Simulation summary

With r²SCAN+U, we obtain for MgMnV(PO4)2F2 (P1, triclinic) an effective mass of electrons at an angle of 2° to the crystallographic b axis of 1.9 m0 and an effective mass mn* for electrons 9° away from [10−1] of 20 m0.
Calculations on CsPrCdTe3 (Cmcm) with r²SCAN+rVV10 yield an effective mass of electrons along the crystallographic a axis of 0.26 m0, an effective mass of electrons along the crystallographic c axis of 1.4 m0 and a b-axis electron effective mass of 1.8 m0.
Calculations on Na4Cr3VO8 (R-3m, rhombohedral) with r²SCAN+U yield an effective mass of conduction electrons within the a–b plane of 7.2 m0 and an effective mass of electrons along the crystallographic c axis of 33 m0.
Calculations on PbCd(BO3)2 (R-3, rhombohedral) with DFT-r2SCAN yield an effective mass of conduction electrons within the a–b plane of 0.44 m0 and an effective mass of electrons along the crystallographic c axis of 1.1 m0.
With DFT-r2SCAN, we obtain for SmPS4 (I4_1/acd, tetragonal) an effective mass of conduction electrons within the a–b plane of 2.2 m0 and an effective mass of electrons along the crystallographic c axis of 1.6 m0.
Calculations on Na2FeTeO6 (R3, rhombohedral) with r²SCAN+U yield an effective mass of conduction electrons within the a–b plane of 2.4 m0 and an effective mass of electrons along the crystallographic c axis of 31 m0.
With r²SCAN+rVV10, we obtain for Ag2HgSiTeS3 (Cm, monoclinic) an electron effective mass me* at 12° from a of 0.19 m0, a b-axis electron effective mass of 0.20 m0 and an electron effective mass at 12° from the normal to the ab plane of 0.24 m0.
Calculations on cesium hexachlorotitanate(III) (C2/c, monoclinic) with r²SCAN+U+rVV10 yield an effective mass of electrons along the crystallographic c axis of 11 m0 and a b-axis electron effective mass of 20 m0.
Calculations on SrAsH (R3m, rhombohedral) with DFT-r2SCAN yield an effective mass of conduction electrons within the a–b plane of 0.44 m0 and an effective mass of electrons along the crystallographic c axis of 0.32 m0.
With DFT-r2SCAN, we obtain for Ba6La2Ga4O15 (Cc, monoclinic) an electron effective mass at 2° from the normal to the ab plane of 0.53 m0 and a me* perpendicular to that axis of 0.45 m0.
With r²SCAN+rVV10, we obtain for TlAuThTe3 (Cmcm, orthorhombic) an effective mass of electrons along the crystallographic a axis of 0.58 m0, a b-axis electron effective mass of 0.92 m0 and an effective mass of electrons along the crystallographic c axis of 1.8 m0.
With r²SCAN+rVV10, we obtain for Rb3Mg2Br2Cl5 (I4/mmm, tetragonal) an effective mass of conduction electrons within the a–b plane of 0.39 m0 and an effective mass of electrons along the crystallographic c axis of 0.51 m0.
With DFT-r2SCAN, we obtain for Ca2HgOsO6 (R3, rhombohedral) an effective mass of conduction electrons within the a–b plane of 3.0 m0 and an effective mass of electrons along the crystallographic c axis of 26 m0.
With r²SCAN+rVV10, we obtain for La3AgGeTe7 (P6_3, hexagonal) an effective mass of conduction electrons within the a–b plane of 0.49 m0 and an effective mass of electrons along the crystallographic c axis of 0.30 m0.
With DFT-r2SCAN, we obtain for Ca2YNpN4 (P2/m, monoclinic) an electron effective mass me* at 9° from a of 1.0 m0, a b-axis electron effective mass of 1.4 m0 and an electron effective mass at 9° from the normal to the ab plane of 2.7 m0.
With DFT-r2SCAN, we obtain for YbTiSbO6 (P312, trigonal) an effective mass of conduction electrons within the a–b plane of 22 m0 and an effective mass of electrons along the crystallographic c axis of 12 m0.
With r²SCAN+rVV10, we obtain for Sr2ScAlSe5 (Cmc2_1, orthorhombic) an effective mass of electrons along the crystallographic a axis of 0.33 m0, an effective mass of electrons along the crystallographic c axis of 0.72 m0 and a b-axis electron effective mass of 2.6 m0.
With r²SCAN+U, we obtain for GaCrAsO6 (P4_2nm, tetragonal) an effective mass of conduction electrons within the a–b plane of 5.2 m0 and an effective mass of electrons along the crystallographic c axis of 5.0 m0.
Calculations on AgBr2Cl6 (C2/c, monoclinic) with r²SCAN+rVV10 yield an electron effective mass at 4° from the normal to the ab plane of 11 m0 and a b-axis electron effective mass of 25 m0.
Calculations on Tl2AsHS4 (P1, triclinic) with r²SCAN+rVV10 yield an effective mass mn* for electrons 15° away from [110] of 0.70 m0, an effective mass mn* for electrons 12° away from [1−1−1] of 0.76 m0 and an effective mass mn* for electrons 20° away from [101] of 1.3 m0.
With r²SCAN+rVV10, we obtain for CsAgSiAs2 (Cmme) an effective mass of electrons along the crystallographic a axis of 0.12 m0, an effective mass of electrons along the crystallographic c axis of 0.27 m0 and a b-axis electron effective mass of 1.2 m0.
With DFT-r2SCAN, we obtain for Y2ZnTiO6 (R3, rhombohedral) an effective mass of conduction electrons within the a–b plane of 5.3 m0 and an effective mass of electrons along the crystallographic c axis of 3.8 m0.
With r²SCAN+U+rVV10, we obtain for FeNF2 (C2/m, monoclinic) an effective mass of electrons along the crystallographic c axis of 7.7 m0 and a b-axis electron effective mass of 11 m0.
With r²SCAN+U, we obtain for Ag2FeAlO4 (P-3m1) an effective mass of conduction electrons within the a–b plane of 1.7 m0 and an effective mass of electrons along the crystallographic c axis of 0.43 m0.
With r²SCAN+rVV10, we obtain for C11H16N2O5S (P-1, triclinic) a conduction-band effective mass along the [1−11] axis of 2.0 m0, an effective mass mn* for electrons 20° away from [10−1] of 26 m0 and an effective mass mn* for electrons 9° away from [110] of 48 m0.
With r²SCAN+rVV10, we obtain for Rb2NaPaS4 (P2/m, monoclinic) a b-axis electron effective mass of 3.2 m0.
With r²SCAN+U, we obtain for Mg14ZnVO16 (Pmmm, orthorhombic) an effective mass of electrons along the crystallographic c axis of 0.36 m0, an effective mass of electrons along the crystallographic a axis of 0.40 m0 and a b-axis electron effective mass of 0.41 m0.
Calculations on Li2BiSbSe4 (P2/m) with DFT-r2SCAN yield a b-axis electron effective mass of 0.16 m0, an effective mass of electrons along the crystallographic c axis of 0.17 m0 and an electron effective mass m* parallel to the reciprocal axis a* of 0.89 m0.
Calculations on C30H48O2 (P-1, triclinic) with r²SCAN+rVV10 yield an electron effective mass me* at 2° from a of 5.5 m0 and an electron m* at 18° relative to the c axis of 28 m0.
Calculations on Ti2OsPdSb2 (I-42d, tetragonal) with DFT-r2SCAN yield an effective mass of conduction electrons within the a–b plane of 1.3 m0 and an effective mass of electrons along the crystallographic c axis of 2.2 m0.
With DFT-r2SCAN, we obtain for chromium disilicide (Fddd, orthorhombic) an effective mass of electrons along the crystallographic c axis of 0.37 m0, an effective mass of electrons along the crystallographic a axis of 0.45 m0 and a b-axis electron effective mass of 1.8 m0. Experimentally, CrSi2 (C40, P6222) has an electron mass of 20.2 m_e (density-of-states) and an electron mass of 7 m_e (density-of-states, approximate).
Calculations on MnRhSnO6 (P4_2nm, tetragonal) with r²SCAN+U yield an effective mass of conduction electrons within the a–b plane of 5.3 m0 and an effective mass of electrons along the crystallographic c axis of 11 m0.